Computed values

Ti3FeS6 (space group R-3) / PBEsol+DMFT / largest lasting moment of a d shell in the paramagnet 1.093 μB / largest instantaneous moment of a d shell 1.909 μB / mass enhancement of the quasiparticles 1.708
SmScAs2 (space group R-3m) / GGA-PBEsol / formation energy -1.3 eV per atom